Simulation summary

## VNiRh2 [R-3m]
r2SCAN meta-GGA results
elastic constant (C11): 429 GPa
elastic constant (C12): 156 GPa
elastic constant (C13): 130 GPa
elastic constant (C33): 428 GPa
elastic constant (C44): 101 GPa
elastic constant (C14): -9.0 GPa

## Y2NiMnO6 [P21/c]
r2SCAN+U results
elastic constant (C46): 0.8 GPa